DFT results

SevenNet-l3i5 (machine-learned potential) gives Sn₂Ge₃Si₇ [Cm] a cell volume of 562.4 Å³, a number of atoms in the cell of 24 and a volume per atom of 23.43 Å³.

DFT-r2SCAN predicts that Sn₅Te [C2/m] has a cell volume of 331.3 Å³ and a number of formula units Z of 2.

DFT-r2SCAN predicts that γ-Au5Zn8 [I-43m] has a cell volume (Z = 4) of 805.5 Å³.

DFT-r2SCAN gives WSiC₂ [Pm] a cell volume (20 atoms) of 233.3 Å³.

PET-OMat-S (machine-learned potential) predicts that Cs₂AgCrCl₆ [P3̄m1] has a cell volume of 313.0 Å³ and a number of formula units Z of 1.

DFT-PBE predicts that Li₂TaNbO₆ [Amm2] has a cell volume of 287.3 Å³ and a number of formula units Z of 2.

DFT-r2SCAN predicts that Ni₂Cu₃Al₃ [C2/m] has a cell volume of 195.5 Å³ and a number of formula units Z of 2.

r2SCAN+D4 gives 211 MAX phase chromium aluminium carbide a cell volume (8 atoms) of 89.20 Å³.

DFT-PBE predicts that WPdSi [Fmm2] has a cell volume (Z = 4) of 174.0 Å³.

DFT-r2SCAN predicts that NaRh₆Si₄ [P6̄m2] has a cell volume of 156.0 Å³ and a number of atoms in the cell of 11.

DFT-r2SCAN gives PmScSiO₅ [C2/c] a cell volume of 398.1 Å³, a number of formula units Z of 4 and a volume per atom of 12.44 Å³.

SevenNet-l3i5 (machine-learned potential) predicts that Sm₂O₂Se [P3̄m1] has a cell volume of 94.51 Å³, a number of atoms in the cell of 5 and a volume per atom of 18.90 Å³.

DFT-r2SCAN gives Ba₃Mg₂Zn [P4/mmm] a cell volume of 234.5 Å³, a number of formula units Z of 1 and a volume per atom of 39.09 Å³.

DFT-r2SCAN predicts that GdC4 [P21/c] has a cell volume of 233.2 Å³ and a number of atoms in the cell of 20.

r2SCAN+rVV10 predicts that RbCuScCl₆ [C2] has a cell volume of 506.7 Å³, a number of formula units Z of 2 and a volume per atom of 28.15 Å³.

DFT-r2SCAN predicts that ScZrCN [R3m] has a cell volume (hexagonal axes, Z = 3) of 148.3 Å³.